First-principles data

At the r2SCAN with HSE06 band edges level, Gd_Ca in Ca2NF in Fd-3m, No. 227 shows an E_ZPL (hole capture, initial charge 0) of 1.95 eV and a reorganization energy for hole capture by the q = 0 defect of 1.34 eV.